Simulation summary

We ran r2SCAN on rhombohedral Ta2CSi (R-3m) and found that its cell volume (hexagonal axes, Z = 3) is 168.4 Å³.

When trigonal AlNbTiC (P-3m1) is calculated with PET-OMAD-S (machine-learned potential), the cell volume (Z = 2) is 111.7 Å³.